DFT results

At the r2SCAN+U level, TiVO4 in Cm (remark: without LO-TO splitting) shows a highest zone-center phonon of 698 cm⁻¹. At the r2SCAN+rVV10 level, Ba5S4Br in Immm shows a nearest neighbours (Ba–S) of 3.07 Å and a nearest neighbours (Ba–Br) of 3.20 Å. According to r²SCAN, TiAl3-type Pd3In has a unscreened plasma energy of free electrons of 5.92 eV, a least unscreened plasma energy over polarisations of 5.59 eV, a plasmonic quality −ε1/ε2 at 633 nm of 0.40, a sunlight absorbed by an opaque piece of 36 %, a daylight through a 10 nm film of 25 % and a width of hyperbolic range of 0.00 eV. At the r2SCAN, harmonic level, Ti2PbC MAX phase shows a lowest optical phonon at Γ (negative if imaginary) by r2SCAN of 44 cm⁻¹, a highest phonon at Γ without the LO shift by r2SCAN of 603 cm⁻¹, a lowest phonon among the waves that double the cell (negative if imaginary) by r2SCAN of 32 cm⁻¹, a most imaginary phonon (negative, or 0 if there is none) by r2SCAN of 0 cm⁻¹, a top of the phonon spectrum by r2SCAN of 603 cm⁻¹ and a mean phonon frequency by r2SCAN of 286 cm⁻¹. At the r²SCAN level, Ag6RhF12 in R-3 shows a magnetic moment of 0.16 μB per atom. At the r2SCAN+U level, Cu3MgFe2O8 in R-3m (temp. 300 K) (remark: metallic, and in good metals electrons carry most of the heat; the lattice part leaves out scattering by electrons, so may be too high) shows a lattice thermal conductivity of 10 W/(m K), an isotopically pure lattice thermal conductivity of 10 W/(m K), a lattice thermal conductivity in 100 nm grains of 6.6 W/(m K), a lattice thermal diffusivity of 3.2 mm²/s, an isochoric heat capacity of 3.18 MJ/(m³ K) and a heat capacity weighted anharmonic linewidth percent of frequency of 2.3. According to r2SCAN+rVV10, Al2V2S5 in R3m has a bulk modulus of 47 GPa. At the HSE level, chromium incorporated on the bismuth sublattice in rhombohedral Bi2Te3 shows a zero phonon line (hole capture at charge -1) of 0.67 eV, a relaxation energy (hole capture at charge -1) of 0.23 eV, a mean phonon energy (hole capture at charge -1) of 11 meV, a lower bound on the Huang Rhys factor (hole capture at charge -1) of 21.0, a classical barrier to nonradiative capture (hole capture at charge -1) of 0.21 eV and an emission peak if radiative (hole capture at charge -1) of 0.44 eV. According to revTPSS, Au2SnSb in P4/mmm (-1.6% uniaxial deformation along [110]) has a density of states within about 0.2 eV of the Fermi level of 0.434 states/eV per atom, a mean Fermi velocity of 11.64 10⁵ m/s, an energy relative to the unstrained cell of 3.551 meV/atom and a uniaxial stress, positive in tension of -3.120 GPa. At the r²SCAN level, K2PbTeO6 in R3 shows a mean Bader basin volume (K) of 19.2 Å³, a mean Bader basin volume (Pb) of 14.8 Å³, a mean Bader basin volume (Te) of 9.0 Å³ and a mean Bader basin volume (O) of 16.4 Å³. At the HSE06+SOC level, holes in BiSbTe3 in R3m shows a Seebeck coefficient at 900 K (doping 1e+18 per cm³) of 19 μV/K, a Seebeck coefficient at 900 K (doping 1e+19 per cm³) of 46 μV/K, a Seebeck coefficient at 900 K (doping 1e+20 per cm³) of 172 μV/K and a Seebeck coefficient at 900 K (doping 1e+21 per cm³) of 97 μV/K. At the r²SCAN level, Cs2LiFeH6 in P-3m1 shows a nearest neighbours (Fe–H) of 1.61 Å, a nearest neighbours (Li–H) of 1.95 Å and a nearest neighbours (Cs–H) of 3.14 Å. At the r²SCAN level, Y6Al2C in Fm-3m shows a shear modulus of 45.5 GPa, a Young's modulus of 109 GPa, a Poisson ratio of 0.20, a density of 4.35 g/cm³, a hydrostatic bulk modulus of 61.3 GPa and a universal anisotropy index of 0.10. According to r2SCAN+rVV10, InS in P63/mmc has a lattice thermal conductivity along a at 300 K by the Boltzmann equation in r2SCAN of 15.64 W/(m K), a lattice thermal conductivity along b at 300 K by the Boltzmann equation in r2SCAN of 15.64 W/(m K), a lattice thermal conductivity along c at 300 K by the Boltzmann equation in r2SCAN of 2.20 W/(m K), a free path beyond which half of the heat is carried at 300 K by the Boltzmann equation in r2SCAN of 80.2 nm, a mean lattice thermal conductivity with one isotope of each element at 300 K by the Boltzmann equation in r2SCAN of 11.25 W/(m K) and a share of the heat-carrying phonons' scattering that is by four-phonon collisions at 300 K by the Boltzmann equation in r2SCAN of 15.6 %. At the r2SCAN+rVV10 level, a 2D slab of alpha-RuI3 in R-3 (layer count 1) shows a cleavage energy of 0.29 J/m². According to GGA-PBEsol, Ta2RuPdSn2 in I-42d has a calculated band gap of 0.79 eV. At the r2SCAN+U+rVV10 shifted to the HSE06 gap level, WH2Br6 in C2/c shows a calculated onset above band gap of 0.60 eV, an onset of direct absorption at 10 per μm of 2.40 eV, a direct absorption at 589 nm of 1.8 per μm and an efficiency of an ideal solar cell 0.5 μm thick by direct absorption of 18.7 %. According to r2SCAN+U, a (2-1-11)-oriented surface of Na14Mn2O9 in P-3 (Na termination above Na and Na3Mn) has an empty surface states below conduction bottom of 0.19 eV and a tensile surface stress averaged over directions of 0.9 N/m. According to GW (G0W0 from r2SCAN), Zr3SiO8 in I-42m has a calculated least direct gap of 6.35 eV, a quasiparticle weight at valence top of 0.77, a quasiparticle weight at conduction bottom of 0.82, a calculated band gap with spin-orbit coupling of 6.15 eV and a calculated least direct gap with spin-orbit coupling of 6.34 eV. According to r²SCAN, LaYAgAl in F-43m has a nearest neighbours (La–Ag) of 3.24 Å, a nearest neighbours (La–Al) of 3.24 Å and a nearest neighbours (Y–Ag) of 3.24 Å. At the r2SCAN+U+rVV10 level, NiCoSnO5 in P-1 (remark: the magnetic order is undecided) shows a largest atomic moment of 2.89 μB and a magnetisation of 0.38 T. According to r²SCAN, stishovite (SiO2) in P4_2/mnm (temperature: 600) has a lattice thermal conductivity in its best direction at 600 K by the Boltzmann equation in r2SCAN of 50.95 W/(m K), a mean lattice thermal conductivity with one isotope of each element at 600 K by the Boltzmann equation in r2SCAN of 35.12 W/(m K), a share of the heat-carrying phonons' scattering that is by four-phonon collisions at 600 K by the Boltzmann equation in r2SCAN of 6.0 %, a free path beyond which half of the heat is carried at 600 K by the Boltzmann equation in r2SCAN of 13.9 nm, a lattice thermal conductivity along a at 600 K by the Boltzmann equation in r2SCAN of 26.72 W/(m K) and a lattice thermal conductivity along b at 600 K by the Boltzmann equation in r2SCAN of 26.72 W/(m K). At the GGA-PBEsol level, BaCu2InS4 in I-42m shows a bulk modulus of 62 GPa. At the r2SCAN+rVV10 shifted to the HSE06 gap level, SrCdGeCl6 in P42nm shows a refractive index at long wavelengths of 1.90, an electronic permittivity of 3.61, a refractive index at 589 nm of 1.96, a birefringence at long wavelengths of 0.026, a birefringence at 589 nm of 0.021 and a Abbe number of 21.